DFT results

r2SCAN meta-GGA predicts that ZnPtNiSc [F-43m] has a per-atom electron population of the occupied Zn(3d) states of 10 and an occupied Zn 3d band center relative to the Fermi level of -7.31 eV.
r2SCAN meta-GGA predicts that AuIrLa4 [P2_1/m] has a per-atom electron population of the occupied La(5d) states of 2.2, an occupied La 5d band center relative to the Fermi level of -1.65 eV, a per-atom electron population of the occupied La(4f) states of 0.2, an occupied La 4f band center relative to the Fermi level of -1.77 eV, a per-atom electron population of the occupied Ir(5d) states of 7.9 and an occupied Ir 5d band center relative to the Fermi level of -2.73 eV.